Compound	Space group	Theory	Result
Sn2CaSe3	P-3m1	r2SCAN+SOC	volume of the conventional unit cell (6 atoms) 163.9 Å³; volume per atom 27.31 Å³
CsNa2Sb	R3m	LDA	cell volume (hexagonal axes, 12 atoms) 467.2 Å³; volume per atom 38.93 Å³
Ru2Sc3Li	P4/mmm	r2SCAN	volume of the unit cell (Z = 1) 112.6 Å³
Al2Be3Rh4Co2	I4/mmm	r2SCAN	volume of the conventional unit cell 250.1 Å³; number of atoms in the cell 22
In3GaP4	Amm2	MACE-MPA-0 (machine-learned potential)	cell volume V (16 atoms) 404.5 Å³
Si2GeSn	Pmm2	GFN1-xTB (tight binding)	cell volume 98.66 Å³; number of atoms in the cell 4
AgIBr2	C2/m	HSE06	conventional cell volume 271.4 Å³; number of formula units Z 2
AlGa2P2As	P3m1	PBEsol	conventional cell volume 126.2 Å³; number of formula units Z 1